Calculations on C5H9NO3S [P1] (at 4.5 GPa) with DD-r2SCANH yield a calculated band gap of 7.05 eV.

With HSE06, we obtain for NaAlTiSe4 [I-4] a calculated band gap of 2.51 eV.

Calculations on C21H48N3NaZn [P1] with r2SCAN+rVV10 yield a calculated band gap of 3.15 eV.

Calculations on Al2InN4Sc [C2/m, #12] (under biaxial strain of +2% in the (001) plane, other dimensions fixed) with r²SCAN yield a calculated band gap of 2.30 eV.